DFT results

| formula | space group | method | result |
|---|---|---|---|
| trigonal InCaTlCl₆ | P3̄1c | r2SCAN+rVV10 | mean Bader charge (Tl) 0.80 e; mean Bader charge (Ca) 1.60 e; mean Bader charge (In) 1.75 e; mean Bader charge (Cl) -0.69 e |
| tetragonal FeCrV₂ | P4/mmm | r²SCAN | mean Bader charge (V) 0.63 e; mean Bader charge (Cr) -0.39 e; mean Bader charge (Fe) -0.87 e |
| TaSn2 | I4/mcm | r²SCAN | mean Bader charge (Ta) 0.58 e; mean Bader charge (Sn) -0.29 e |
| cubic Rh₄Ag₃SrO₁₂ | Im3̄ | r²SCAN | mean Bader charge (Ag) 1.18 e; mean Bader charge (Sr) 1.64 e; mean Bader charge (Rh) 1.54 e; mean Bader charge (O) -0.95 e |